First-principles data

crystal; space group; functional; result
MnCuSr₂O₃S; P4/nmm, #129; HSE; effective valence band density of states (300 K) 1.3e+20 cm⁻³
UBrF₂; Cmcm, #63; r²SCAN+U; "effective valence band density of states (300 K) 2.5e+21 cm⁻³; E(VB) − E(VB−1) in the spin channel of the valence-band maximum 0.00 eV; energy separation between the spin-up and spin-down valence-band maxima 2.50 eV"
C₁₆H₁₆CuN₂S₄; P2₁/c, #14; r²SCAN+rVV10; "effective valence band density of states (300 K) 5.5e+20 cm⁻³; E(VB) − E(VB−1) in the spin channel of the valence-band maximum 0.00 eV; energy separation between the spin-up and spin-down valence-band maxima 1.26 eV"
NiK₃Rb₃Br₈; R3̄m, #166; r²SCAN+U+rVV10; "effective valence band density of states (300 K) 8.1e+20 cm⁻³; E(VB) − E(VB−1) in the spin channel of the valence-band maximum 0.00 eV; energy separation between the spin-up and spin-down valence-band maxima 0.12 eV"